Computed values

With optB88-vdW, we obtain for Cl6 Hf1 Li2 (R-3, rhombohedral) a volume of the unit cell (hexagonal axes, 27 atoms) of 595.1 Å³ and a volume per atom of 22.04 Å³.